Computed values

When a (1 0 1) slab of YPd₂GeSi (I4mm, No. 107) (top layer Pd, then Ge and, on the other side, top layer Y, then Pd) is calculated with r²SCAN, the mean surface energy is 1.52 J/m² and the mean tensile surface stress averaged over directions is 1.0 N/m.
We ran r²SCAN on LiMg₂GaTe₄ (I4̄2m, No. 121) and found that its energy of formation is -0.89 eV/atom.
We ran r²SCAN on Zr4NiN2 (Cmcm) and found that its calculated band gap is 0.00 eV.
We ran r²SCAN on RbLi₄Cu₃F₁₂ (Im3̄, No. 204) and found that its mean Bader charge (Rb) is 0.90 e, its mean Bader charge (Li) is 0.92 e, its mean Bader charge (Cu) is 1.45 e and its mean Bader charge (F) is -0.74 e.
We ran r²SCAN+rVV10 on Rb₄CrS₄ (P4₂/nmc, No. 137) and found that its other spins edge below the valence band top is 0.83 eV and its other spins edge above the conduction band bottom is 0.82 eV.
When SrPtAuGa₂ (P4/nmm, No. 129) is calculated with r²SCAN, the energy of formation is -0.78 eV/atom.
We ran r²SCAN on CuZnAl₂ (R3̄m, No. 166) and found that its nearest neighbours (Cu–Al) is 2.55 Å and its nearest neighbours (Zn–Al) is 2.71 Å.
When Zr4IrAl (I422) is calculated with r²SCAN, the quadrupole coupling size (Al) is 3.28 MHz and the highest NQR line (Al) is 0.984 MHz.
We ran r²SCAN on HfNiZn5 (P4/mmm) and found that its resistivity times mean free path along worst axis is 14.0 ×10⁻¹⁶ Ω m².
When neutral interstitial Si (Siᵢ) in Ge₇Si₇C₂ (Cm, No. 8) (simulation box of 32 atoms) is calculated with HSE06, the calculated gap between filled and empty levels is 0.075 eV.
When Al on Ti's site in CaTiTeO6 (P312) is calculated with r²SCAN with HSE06 band edges, the zero phonon line (electron capture at charge 0) is 2.75 eV, the relaxation energy (electron capture at charge 0) is 1.24 eV, the mean phonon energy (electron capture at charge 0) is 62 meV, the lower bound on the Huang Rhys factor (electron capture at charge 0) is 20.2, the classical barrier to nonradiative capture (electron capture at charge 0) is 0.46 eV and the emission peak if radiative (electron capture at charge 0) is 1.51 eV.
We ran r²SCAN+rVV10 on Ba8Sb5I (I-4) and found that its energy of formation is -1.45 eV/atom.